DFT results

crystal & space group & functional & result \\
\hline
cubic K$_2$Po & Fm-3m, No. 225 & r2SCAN+rVV10 & mean Bader basin volume (K) 26.3 Å³; mean Bader basin volume (Po) 78.3 Å³ \\
monoclinic C$_7$H$_{14}$BiNO$_2$S$_2$ & P2$_1$, No. 4 & r2SCAN+rVV10 & mean Bader basin volume (N) 9.2 Å³; mean Bader basin volume (H) 6.5 Å³; mean Bader basin volume (Bi) 23.2 Å³; mean Bader basin volume (C) 8.2 Å³; mean Bader basin volume (O) 15.7 Å³; mean Bader basin volume (S) 28.5 Å³ \\
hexagonal CaRh$_3$SnSi & P-6m2, No. 187 & DFT-r2SCAN & mean Bader basin volume (Ca) 14.3 Å³; mean Bader basin volume (Rh) 21.0 Å³; mean Bader basin volume (Sn) 17.9 Å³; mean Bader basin volume (Si) 13.0 Å³ \\
monoclinic C$_{16}$H$_{20}$O & P2$_1$, No. 4 & r2SCAN+rVV10 & mean Bader basin volume (C) 9.9 Å³; mean Bader basin volume (H) 6.6 Å³; mean Bader basin volume (O) 15.5 Å³ \\
rhombohedral AgZr$_3$S$_6$ & R-3, No. 148 & DFT-r2SCAN & mean Bader basin volume (Ag) 18.4 Å³; mean Bader basin volume (Zr) 12.6 Å³; mean Bader basin volume (S) 27.7 Å³ \\
orthorhombic Ru$_3$Rh & Pmmn, No. 59 & DFT-r2SCAN & mean Bader basin volume (Ru) 13.5 Å³; mean Bader basin volume (Rh) 13.7 Å³ \\
orthorhombic LaIrPt & Imma, No. 74 & DFT-r2SCAN & mean Bader basin volume (La) 19.0 Å³; mean Bader basin volume (Ir) 19.7 Å³; mean Bader basin volume (Pt) 19.5 Å³ \\
Y10IrSb5 & Pmc21 & r2SCAN+rVV10 & mean Bader basin volume (Y) 19.1 Å³; mean Bader basin volume (Ir) 40.0 Å³; mean Bader basin volume (Sb) 41.7 Å³ \\
K2SiH5F & I4mm & DFT-r2SCAN & mean Bader basin volume (K) 19.8 Å³; mean Bader basin volume (Si) 4.0 Å³; mean Bader basin volume (H) 12.1 Å³; mean Bader basin volume (F) 15.4 Å³ \\
orthorhombic Y$_3$GeO$_7$ & C222$_1$, No. 20 & DFT-r2SCAN & mean Bader basin volume (Y) 12.2 Å³; mean Bader basin volume (Ge) 6.3 Å³; mean Bader basin volume (O) 13.7 Å³ \\
monoclinic Na$_3$VCl$_6$ & C2, No. 5 & r2SCAN+U+rVV10 & mean Bader basin volume (Na) 8.9 Å³; mean Bader basin volume (V) 9.4 Å³; mean Bader basin volume (Cl) 32.8 Å³ \\
tetragonal Ca$_2$MgIr$_4$P$_3$ & P-4m2, No. 115 & DFT-r2SCAN & mean Bader basin volume (Ca) 12.2 Å³; mean Bader basin volume (Mg) 5.2 Å³; mean Bader basin volume (Ir) 21.9 Å³; mean Bader basin volume (P) 16.0 Å³ \\
tetragonal ScTaPd$_6$ & P4/mmm, No. 123 & DFT-r2SCAN & mean Bader basin volume (Sc) 9.9 Å³; mean Bader basin volume (Ta) 12.9 Å³; mean Bader basin volume (Pd) 16.7 Å³ \\
anti-K2NiF4-type Ba$_4$Bi$_2$O & - & r2SCAN+rVV10 & mean Bader basin volume (Ba) 29.8 Å³; mean Bader basin volume (Bi) 60.8 Å³; mean Bader basin volume (O) 17.5 Å³ \\
monoclinic Ag$_2$ScSn$_3$Te$_6$ & C2/m, No. 12 & r2SCAN+rVV10 & mean Bader basin volume (Ag) 20.9 Å³; mean Bader basin volume (Sc) 12.2 Å³; mean Bader basin volume (Sn) 24.5 Å³; mean Bader basin volume (Te) 35.7 Å³ \\
K3Np3SnS8 & R-3m & r2SCAN+rVV10 & mean Bader basin volume (K) 21.5 Å³; mean Bader basin volume (Np) 20.9 Å³; mean Bader basin volume (Sn) 17.0 Å³; mean Bader basin volume (S) 33.0 Å³ \\